Simulation summary

compound	space group	functional	remark	result
monoclinic RhPt2B	No. 8	r2SCAN	-	principal EFG component Vzz at the Rh site 2.79 ×10²¹ V/m²; principal EFG component Vzz at the B site 0.45 ×10²¹ V/m²; B-site field-gradient asymmetry parameter 0.51; magnitude of the B quadrupole coupling constant 0.444 MHz; highest B NQR frequency 0.232 MHz
cubic Cr3In	No. 223	PBEsol	-	ΔEf 0.4 eV/atom
tetragonal NdRh2Ge2	No. 139	r2SCAN	-	unscreened Drude plasma energy 4.11 eV; smallest principal Drude plasma energy ħω_p 3.38 eV; ħω of the lowest plasmon 14.50 eV; Q_LSP (−ε′/ε″) at 633 nm 0.03; solar absorptance at zero transmittance 45 %; daylight transmittance of a 10 nm film 33 %
trigonal ZrSe2(0001) covered by cubic Laves phase NdPt2(111)	-	r²SCAN+rVV10	this method failed a lab check: work of separation	interface separation energy 1.52 J m-2